Computed values

formula; symmetry; theory; result
InPt2PdBa8; P2/m, monoclinic; r2SCAN meta-GGA; "In NQCC (absolute value) 149 MHz; In NQR frequency ν_NQR (highest line) 22.9 MHz"
ScLa2K3Te6; C2/m, monoclinic; r2SCAN+rVV10; "Sc NQCC (absolute value) 1.51 MHz; Sc NQR frequency ν_NQR (highest line) 0.322 MHz"
Eu(NH3)2(BH4)2; Pbcn; r2SCAN+rVV10; "Eu NQCC (absolute value) 303 MHz; Eu NQR frequency ν_NQR (highest line) 87.9 MHz; principal EFG component V_zz at the B site -0.188 ×10²¹ V/m²; B-site field-gradient asymmetry parameter 0.81; B NQCC (absolute value) 0.184 MHz; B NQR frequency ν_NQR (highest line) 0.102 MHz"
Li2Ge2O5; Ccc2, orthorhombic; r2SCAN meta-GGA; "Ge NQCC (absolute value) 44.7 MHz; Ge NQR frequency ν_NQR (highest line) 7.37 MHz"
Ru3Sc3Ge2As; P-62m, hexagonal; r2SCAN meta-GGA; "Ru NQCC (absolute value) 91.6 MHz; Ru NQR frequency ν_NQR (highest line) 26.0 MHz; principal EFG component V_zz at the Ge site 3.21 ×10²¹ V/m²; Ge-site field-gradient asymmetry parameter 0.00; Ge NQCC (absolute value) 15.2 MHz; Ge NQR frequency ν_NQR (highest line) 2.53 MHz"
AuGaO2; P63/mmc; r2SCAN meta-GGA; "O NQCC (absolute value) 2.67 MHz; O NQR frequency ν_NQR (highest line) 0.800 MHz"
Ga4Pd3Ca2; Fmmm, orthorhombic; r2SCAN meta-GGA; "Ga NQCC (absolute value) 29.7 MHz; Ga NQR frequency ν_NQR (highest line) 15.0 MHz"
WMoNiB2; Imm2; r2SCAN meta-GGA; "B NQCC (absolute value) 0.481 MHz; B NQR frequency ν_NQR (highest line) 0.252 MHz"
GaAu2Sc; P63/mmc, hexagonal; r2SCAN meta-GGA; "Ga NQCC (absolute value) 42.8 MHz; Ga NQR frequency ν_NQR (highest line) 21.4 MHz"
RuScP; P-62m, hexagonal; r2SCAN meta-GGA; "Ru NQCC (absolute value) 16.0 MHz; Ru NQR frequency ν_NQR (highest line) 4.79 MHz"
ZnCuNi; I4mm, tetragonal; r2SCAN meta-GGA; "Cu NQCC (absolute value) 6.46 MHz; Cu NQR frequency ν_NQR (highest line) 3.23 MHz; principal EFG component V_zz at the Zn site -0.95 ×10²¹ V/m²; Zn-site field-gradient asymmetry parameter 0.00; Zn NQCC (absolute value) 2.81 MHz; Zn NQR frequency ν_NQR (highest line) 0.843 MHz"
TiScSr2O6; C2/m, monoclinic; r2SCAN meta-GGA; "Sc NQCC (absolute value) 1.46 MHz; Sc NQR frequency ν_NQR (highest line) 0.308 MHz; principal EFG component V_zz at the Ti site -0.21 ×10²¹ V/m²; Ti-site field-gradient asymmetry parameter 0.57; Ti NQCC (absolute value) 1.28 MHz; Ti NQR frequency ν_NQR (highest line) 0.265 MHz"
MnBi2CaO6; R3, rhombohedral; r2SCAN+U; "Mn NQCC (absolute value) 4.67 MHz; Mn NQR frequency ν_NQR (highest line) 1.40 MHz"
GaCuTi4C2; P-6m2, hexagonal; r2SCAN meta-GGA; "Ga NQCC (absolute value) 63.7 MHz; Ga NQR frequency ν_NQR (highest line) 31.9 MHz; principal EFG component V_zz at the C site 0.21 ×10²¹ V/m²; C-site field-gradient asymmetry parameter 0.00"
NbS2; Cmcm, orthorhombic; r2SCAN+rVV10; "S NQCC (absolute value) 6.04 MHz; S NQR frequency ν_NQR (highest line) 3.02 MHz"
Al2Pt2Sr; I4/mmm, tetragonal; r2SCAN meta-GGA; "Al NQCC (absolute value) 1.22 MHz; Al NQR frequency ν_NQR (highest line) 0.365 MHz"
Sn(OH)Cl; C2/m; r2SCAN+rVV10; "Cl NQCC (absolute value) 12.9 MHz; Cl NQR frequency ν_NQR (highest line) 6.52 MHz"
IrSr2Rb2O6; C2/m, monoclinic; r2SCAN meta-GGA; "Sr NQCC (absolute value) 65.0 MHz; Sr NQR frequency ν_NQR (highest line) 10.7 MHz"
CeLiRbBr6; P-31c, trigonal; r2SCAN+rVV10; "Br NQCC (absolute value) 58.3 MHz; Br NQR frequency ν_NQR (highest line) 30.4 MHz"
InCu2BSe4; I-4, tetragonal; r2SCAN meta-GGA; "B NQCC (absolute value) 0.0083 MHz; B NQR frequency ν_NQR (highest line) 0.0042 MHz; principal EFG component V_zz at the Se site 19.9 ×10²¹ V/m²; Se-site field-gradient asymmetry parameter 0.88"
Pd9Sc2Sb; P4/mmm, tetragonal; r2SCAN meta-GGA; "Sb NQCC (absolute value) 33.7 MHz; Sb NQR frequency ν_NQR (highest line) 10.1 MHz"
Sc2AuGe2; P4/mbm; r2SCAN meta-GGA; "Ge NQCC (absolute value) 58.4 MHz; Ge NQR frequency ν_NQR (highest line) 9.73 MHz"
V5GaAl2; I4/mmm; r2SCAN meta-GGA; "Al NQCC (absolute value) 7.00 MHz; Al NQR frequency ν_NQR (highest line) 2.10 MHz"
NiRh3Ge; Cmcm; r2SCAN meta-GGA; "Ge NQCC (absolute value) 10.2 MHz; Ge NQR frequency ν_NQR (highest line) 1.56 MHz"